Calculated properties

We ran r2SCAN on Pd2ZrSn (Fm-3m) and found that its states at Fermi level with spin-orbit coupling is 0.41 per eV per atom.